Crystal, Space group, Functional, Result
orthorhombic FeSc₃Zr, Pnma, r2SCAN, nearest neighbours (Sc–Fe) 2.58 Å; nearest neighbours (Zr–Fe) 2.96 Å
monoclinic Ag₄Cl₆Zn, Cc, r2SCAN+rVV10, nearest neighbours (Zn–Cl) 2.24 Å; nearest neighbours (Ag–Cl) 2.52 Å
orthorhombic S₅Sr₂TiZn, Cmc2₁, r2SCAN, nearest neighbours (Zn–S) 2.24 Å; nearest neighbours (Ti–S) 2.34 Å; nearest neighbours (Sr–S) 2.92 Å
C6H11Cd2Cl5N2O3, P-1, r2SCAN+rVV10, nearest neighbours (Cd–Cl) 2.53 Å
orthorhombic F₁₁Nb₂Sn, Ibam, r2SCAN, nearest neighbours (Nb–F) 1.94 Å; nearest neighbours (Sn–F) 2.46 Å
monoclinic AgCeFrTe₃, P2₁/m, r2SCAN+rVV10, nearest neighbours (Ag–Te) 2.83 Å; nearest neighbours (Ce–Te) 3.00 Å; nearest neighbours (Fr–Te) 3.87 Å
tetragonal AgGa₄La₂Pd₃, P4̄m2, r2SCAN, nearest neighbours (Pd–Ga) 2.49 Å; nearest neighbours (Ag–Ga) 2.58 Å; nearest neighbours (La–Ga) 3.34 Å
orthorhombic Na₂O₁₃P₂V₃, Pccn, r2SCAN+U, nearest neighbours (P–O) 1.53 Å; nearest neighbours (V–O) 1.60 Å; nearest neighbours (Na–O) 2.31 Å
cubic NiO₆Ra₂Ta, Fm3̄m, r2SCAN+U, nearest neighbours (Ta–O) 2.00 Å; nearest neighbours (Ni–O) 2.11 Å; nearest neighbours (Ra–O) 2.90 Å
monoclinic AlCa₂MnO₆, P2₁/c, r2SCAN+U, nearest neighbours (Al–O) 1.88 Å; nearest neighbours (Mn–O) 1.88 Å; nearest neighbours (Ca–O) 2.41 Å
orthorhombic Pt₅Ti, Cmmm, r2SCAN, nearest neighbours (Ti–Pt) 2.70 Å; nearest neighbours (Pt–Pt) 2.73 Å
orthorhombic AlCl₂CrO₂, Pmm2, r2SCAN+U+rVV10, nearest neighbours (Al–O) 1.92 Å; nearest neighbours (Cr–O) 1.94 Å; nearest neighbours (Al–Cl) 2.30 Å; nearest neighbours (Cr–Cl) 2.32 Å
tetragonal AgMnZr₂, P4/mmm, r2SCAN, nearest neighbours (Zr–Mn) 2.91 Å; nearest neighbours (Zr–Ag) 3.06 Å
monoclinic Rb₃CmO₄, P2/c, r2SCAN, nearest neighbours (Cm–O) 2.06 Å; nearest neighbours (Rb–O) 2.70 Å
monoclinic CuSb₂Ti₈, C2/m, r2SCAN, nearest neighbours (Ti–Cu) 2.61 Å; nearest neighbours (Ti–Ti) 2.69 Å; nearest neighbours (Ti–Sb) 2.82 Å
trigonal CeCl₆HgK, P3̄1c, r2SCAN+rVV10, nearest neighbours (Hg–Cl) 2.68 Å; nearest neighbours (Ce–Cl) 2.77 Å; nearest neighbours (K–Cl) 3.10 Å
ZnMnWO6, P42nm, r2SCAN+U, nearest neighbours (Mn–O) 1.89 Å; nearest neighbours (W–O) 1.89 Å; nearest neighbours (Zn–O) 2.04 Å
orthorhombic FePt₁₄Rh, Amm2, r2SCAN, nearest neighbours (Fe–Pt) 2.72 Å; nearest neighbours (Rh–Pt) 2.73 Å; nearest neighbours (Pt–Pt) 2.74 Å
C7H7ClN4, P21/c, r2SCAN+rVV10, nearest neighbours (C–H) 1.07 Å; nearest neighbours (C–N) 1.15 Å; nearest neighbours (H–Cl) 2.34 Å
tetragonal CaHfO₃, I4/mcm, r2SCAN, nearest neighbours (Hf–O) 2.05 Å; nearest neighbours (Ca–O) 2.48 Å
monoclinic C₃H₈ClNO₄, P2₁/c, r2SCAN+rVV10, nearest neighbours (H–N) 1.03 Å; nearest neighbours (C–H) 1.08 Å; nearest neighbours (O–Cl) 1.44 Å
RbScTe2, P63/mmc, r2SCAN+rVV10, nearest neighbours (Sc–Te) 2.96 Å; nearest neighbours (Rb–Te) 3.59 Å
hexagonal La₃Pd₂RhSn₃, P6̄2m, r2SCAN, nearest neighbours (Rh–Sn) 2.81 Å; nearest neighbours (Pd–Sn) 2.96 Å; nearest neighbours (La–Pd) 3.12 Å
orthorhombic AuCaSi, Imm2, r2SCAN, nearest neighbours (Si–Si) 2.54 Å; nearest neighbours (Au–Si) 2.58 Å; nearest neighbours (Ca–Au) 3.01 Å; nearest neighbours (Ca–Si) 3.01 Å
BiCuTeO6, P42nm, r2SCAN+U, nearest neighbours (Te–O) 1.92 Å; nearest neighbours (Cu–O) 2.03 Å; nearest neighbours (Bi–O) 2.16 Å
orthorhombic CoNiPtTi, Pmmm, r2SCAN, nearest neighbours (Ni–Pt) 2.59 Å; nearest neighbours (Ti–Co) 2.59 Å
tetragonal Hf₂MoSn, P4/mmm, r2SCAN, nearest neighbours (Hf–Mo) 2.90 Å; nearest neighbours (Hf–Sn) 3.02 Å
monoclinic Ag₅SbTe₆, C2/m, r2SCAN+rVV10, nearest neighbours (Ag–Te) 2.85 Å; nearest neighbours (Sb–Te) 2.99 Å
tetragonal As₃La₂Pd₄Sb, P4̄m2, r2SCAN, nearest neighbours (Pd–As) 2.46 Å; nearest neighbours (Pd–Sb) 2.62 Å; nearest neighbours (La–Pd) 3.30 Å
tetragonal CaIr₅Zr₄, P4/mmm, r2SCAN, nearest neighbours (Zr–Ir) 2.72 Å; nearest neighbours (Ca–Ir) 3.15 Å
Ca6AgZn5, Cmmm, r2SCAN, nearest neighbours (Ca–Zn) 3.13 Å; nearest neighbours (Ca–Ag) 3.17 Å
rhombohedral MnNa₃Sc₃Se₈, R3̄m, r2SCAN, nearest neighbours (Mn–Se) 2.56 Å; nearest neighbours (Sc–Se) 2.70 Å; nearest neighbours (Na–Se) 2.96 Å